Calculated properties

Y₂Br₄ICl (Cm) by r2SCAN+D3(BJ) → cell volume 571.4 Å³, number of formula units Z 2, volume per atom 35.71 Å³
Sr2NiAl2O7 (P-421m) by r²SCAN → cell volume 337.9 Å³, number of formula units Z 2
Bi₄Pt₃La₃ (I-43d) by r2SCAN+rVV10 → cell volume 1056 Å³, number of atoms in the cell 40, volume per atom 26.39 Å³
GaNb4N3 (P63/mmc) by r²SCAN → cell volume (16 atoms) 198.4 Å³
Al₂RuLi (Fm-3m) by GGA-PBE → cell volume 219.2 Å³, number of atoms in the cell 16
PtPdCa₂O₆ (P312) by r²SCAN → cell volume (Z = 1) 136.4 Å³
GdP (Fm-3m) by GGA-PBEsol → cell volume 180.8 Å³, number of atoms in the cell 8
ScPt₂KO₆ (C2/m) by r²SCAN → cell volume 319.4 Å³, number of formula units Z 2